CaCu2As2 (space group P4/nmm) by r²SCAN → G 35.1 GPa, modulus of elasticity in tension 92.9 GPa, Poisson ratio 0.32, ρ 5.99 g/cm^3, bulk modulus 88.2 GPa, universal anisotropy index (5G_V/GR + KV/KR − 6) 0.18
Tl2PdAs2Se6 (space group #147) by r2SCAN+rVV10 → hull distance 19 meV atom⁻¹, atomization energy per atom 3.14 eV/atom, ρ 6.60 g/cm^3, formation energy per atom including spin-orbit coupling -0.251 eV/atom
Nb2MoReSe8 (space group #156), -2% (0001) biaxial strain by rVV10 → average DOS within approximately ±0.4 eV of the Fermi level 0.599 states/eV per atom, ΔE vs. the undeformed cell 10.11 meV atom⁻¹, mean in-plane stress σ∥ (positive = tensile) -3.458 GPa
Ba5Ir2 (space group #15) by r²SCAN → 5p-projected electron count per Ba site in the occupied bands 6.0, barium 5p band centre (filled states only, Fermi level at zero) -13.96 eV, 5d-projected electron count per Ir site in the occupied bands 8.8, iridium 5d band centre (filled states only, Fermi level at zero) -1.71 eV
molybdenum dinitride (MoN2) (space group #194) by r²SCAN → lowest ω_opt(Γ) (< 0 if imaginary) 160.0 cm⁻¹, κl,avg (300 K) 119.2 W/m-K, lattice contribution to the thermal conductivity normal to the c axis at room temperature 113.9 W/m-K, lattice contribution to the c-axis thermal conductivity at room temperature 129.7 W/m-K, lattice thermal conductivity (κxx + κyy + κzz)/3 at room temperature with one isotope per element 167.6 W/m-K
B2 TiRu (space group Pm-3m) by MS0 → average DOS within approximately ±0.2 eV of the Fermi level 0.210 states/eV per atom, ⟨vF⟩ 6.857 10⁵ m/s
B11 TiAu, -0.8% axial strain in the [001] direction by GGA-PBEsol → average DOS within approximately ±0.2 eV of the Fermi level 0.515 states/eV per atom, ⟨vF⟩ 3.988 10⁵ m/s, ΔE vs. the undeformed cell 0.392 meV atom⁻¹, tension-positive uniaxial stress -1.028 GPa
La(SeO4)F (space group #12) by r²SCAN → minimum Se–O interatomic distance 1.62 Å, minimum La–F interatomic distance 2.32 Å
calcium scandium oxide (CaSc2O4) (space group #62) by r2SCAN shifted to the HSE06 gap → threshold energy for direct absorption of 1 per micrometer 5.78 eV, calculated absorption threshold measured from the band-gap energy 0.56 eV, threshold energy for direct absorption of 10 per micrometer 6.39 eV, direct contribution to the absorption coefficient at 589 nm 0.00 per μm, ideal solar cell efficiency η (thickness L = 0.5 μm, direct absorption) 0.0 %
BaCaGaF7 (space group #13) by r²SCAN → G 28.4 GPa, modulus of elasticity in tension 74.6 GPa, Poisson ratio 0.31, ρ 4.54 g/cm^3, bulk modulus 65.9 GPa, universal anisotropy index (5G_V/GR + KV/KR − 6) 0.54
Cd2ZnHgS4 (space group #7), superlattice, 2/2 stacking by PET-OMat-S (machine-learned potential) → VRH shear modulus G 20.16 GPa, Young's modulus (Voigt–Reuss–Hill average) 53.89 GPa, isotropic Poisson ratio (VRH) 0.336, longitudinal wave speed cL in a polycrystal 3.966 km s⁻¹, transverse wave speed cT in a polycrystalline solid 1.969 km s⁻¹, Debye characteristic temperature from elastic data 225.9 K
Cs3KMn2Br8 (space group #164) by r2SCAN+U+rVV10 → electron effective mass 0.51 m_e
R-3c NdAlO3(11-20) on Pca21 HfO2(110) by r2SCAN+rVV10 → ideal work of separation 2.65 J m-2, d_min (film–substrate) 1.92 Å, interface dipole 1.99 eV
Ba3ZrTi2O9 (space group #164) by r²SCAN → mean Bader effective charge QB of Ba 1.57 e, mean Bader effective charge QB of Zr 2.61 e, mean Bader effective charge QB of Ti 2.34 e, mean Bader effective charge QB of O -1.33 e
CaTiO3 (space group R-3c) by r²SCAN → 3d-projected electron count per Ti site in the occupied bands 2.0, mean energy of the filled titanium 3d states measured from the valence band edge -3.18 eV, 2p-projected electron count per O site in the occupied bands 5.1, mean energy of the filled oxygen 2p states measured from the valence band edge -2.09 eV
Sr3Ca3GeO8 (space group C2/m), +3% biaxial strain in the (001) plane, other dimensions held by r²SCAN → lowest ω_opt(Γ) (< 0 if imaginary) 61.53 cm⁻¹, direction-averaged optical dielectric constant 3.406, long-wavelength index of refraction (isotropic average) 1.846